Calculated properties

Task: estimate the GW (G₀W₀@r²SCAN) result for LaCu2O4 [#88].
Answer: QP renormalization factor Z_VBM 0.66 and quasi-particle pole strength at the conduction band bottom 0.66

Q: What does GW (G₀W₀@r²SCAN) give for AgCu2PS4 [#31]?
A: The QP renormalization factor Z_VBM is 0.72 and the quasi-particle pole strength at the conduction band bottom is 0.78.